Simulation summary

When SnThLi₂Se₄ (P2/m, no. 10) (-3% biaxial strain in the (001) plane) is calculated with DFT-r2SCAN, the longest Li bond length in the first coordination shell is 2.907 Å and the perpendicular strain ε⊥ along the (001) normal is 1.861 %.